{"formula": "HgBeSi₂As₄", "sg": "I4̄, #82", "xc": "MACE-MPA-0 (machine-learned potential)", "cell volume V [Å³]": 354.2, "number of atoms in the cell": 16}
{"formula": "ZnCaSi", "sg": "F4̄3m, #216", "xc": "HSE06", "unit cell volume [Å³]": 255.1, "number of formula units Z": 4}
{"formula": "CsNa3S2", "sg": "P-4m2", "xc": "PBEsol", "volume of the unit cell (6 atoms) [Å³]": 171.8}
{"formula": "CrV₃Hf₂", "sg": "R3̄m, #166", "xc": "r2SCAN", "unit cell volume (hexagonal axes) [Å³]": 283.5, "number of atoms in the cell": 18, "volume per atom [Å³]": 15.75}
{"formula": "fcc copper", "xc": "PBEsol", "unit-cell volume (4 atoms) [Å³]": 45.85}
{"formula": "Ba2SSe", "sg": "P4/mmm", "xc": "PET-OMat-S (machine-learned potential)", "volume of the conventional unit cell [Å³]": 142.2, "number of formula units Z": 1, "volume per atom [Å³]": 35.55}
{"formula": "SiS₃", "sg": "P1̄, #2", "xc": "r2SCAN+rVV10", "conventional cell volume (Z = 16) [Å³]": 1621}
{"formula": "Ni₉TbSi₄", "sg": "I4/mcm, #140", "xc": "PBE", "volume of the unit cell (56 atoms) [Å³]": 688.8, "volume per atom [Å³]": 12.30}
{"formula": "NaCrO₂ (sodium chromite)", "sg": "C2/m, #12", "xc": "PBEsol", "unit cell volume [Å³]": 79.96, "number of formula units Z": 2}
{"formula": "SmH2", "sg": "Fm-3m", "xc": "PBEsol", "cell volume [Å³]": 162.0, "number of formula units Z": 4}
{"formula": "LiSi5", "sg": "P-3m1", "xc": "r2SCAN+rVV10", "cell volume V [Å³]": 227.2, "number of formula units Z": 2}
{"formula": "SnZr₂O₆", "sg": "Pbcn, #60", "xc": "r2SCAN+rVV10", "unit cell volume (36 atoms) [Å³]": 434.9}
{"formula": "ε-SnAg₃", "xc": "PBEsol", "cell volume (8 atoms) [Å³]": 145.3}
{"formula": "Cs4Ni3F10", "sg": "Cmce", "xc": "r2SCAN+U", "conventional cell volume [Å³]": 1220, "number of atoms in the cell": 68}
{"formula": "SnIn₂Pt₄Ca", "sg": "R3̄m, #166", "xc": "PBEsol", "cell volume V (hexagonal axes, Z = 3) [Å³]": 438.5, "volume per atom [Å³]": 18.27}
{"formula": "Cd₂SrAs₂", "sg": "P3̄m1, #164", "xc": "r2SCAN", "unit-cell volume [Å³]": 129.5, "number of formula units Z": 1}
{"formula": "L21 GaTiFe₂", "xc": "r2SCAN", "volume of the conventional unit cell (16 atoms) [Å³]": 211.8}
{"formula": "Ga₄TiHf", "sg": "Pmmm, #47", "xc": "PET-OMat-S (machine-learned potential)", "volume of the conventional unit cell [Å³]": 102.7, "number of formula units Z": 1}
{"formula": "B1 tin carbide", "xc": "PBEsol", "unit cell volume (8 atoms) [Å³]": 106.8, "volume per atom [Å³]": 13.35}
{"formula": "SnZr₃B", "sg": "Pm3̄m, #221", "xc": "r2SCAN+rVV10", "cell volume (5 atoms) [Å³]": 98.95, "volume per atom [Å³]": 19.79}
{"formula": "Ga₃Al₃Cu₂Fe₄", "sg": "I4/mmm, #139", "xc": "SevenNet-0 (machine-learned potential)", "remark": "doubtful: it relaxed to a cell whose proportions differ from the given one's by over 8%", "cell volume V (24 atoms) [Å³]": 298.2}
{"formula": "Cu2GaAlO4", "sg": "P2/m", "xc": "PBE", "conventional cell volume (8 atoms) [Å³]": 86.78}
{"formula": "SbScSeTe2", "sg": "R3m", "xc": "LDA", "unit cell volume (hexagonal axes) [Å³]": 410.8, "number of atoms in the cell": 15}
{"formula": "CuLuSe₂", "sg": "P2/m, #10", "xc": "r2SCAN", "unit cell volume (Z = 2) [Å³]": 177.6, "volume per atom [Å³]": 22.20}